PBEsol gives Cr₁₂GaSn₂ intermetallic [I4/m] a density of states within about 0.4 eV of the Fermi level of 0.693 states/eV per atom, a shear modulus (Hill average) of 116.1 GPa, a Young's modulus (Hill average) of 298.4 GPa, an elastic constant C11 of 380.2 GPa, an elastic constant C12 of 144.9 GPa and an elastic constant C13 of 160.7 GPa.
r2SCAN+rVV10 with HSE06 band edges gives the point defect Oᵢ in 2H-MoS₂ (in the growth that favours it most) (remark: further charges may be stable) a formation energy with Fermi level at valence band top (charge 0) of 1.57 eV.
r2SCAN+rVV10 gives BaHBr (001) (P4/nmm) with a RuTe₂ (100) (Pa-3) overlayer a work of separation of 0.55 J/m², a shortest distance across of 3.02 Å and an interface dipole of 0.71 eV.
r2SCAN+SOC gives the point defect As_Se (next to 4 Zn) in CdZn₃Se₂Te₂ [Pmm2] (1 in 8) (remark: doubtful: it includes the strain energy of another functional's geometry) a substitution energy of 1.83 eV.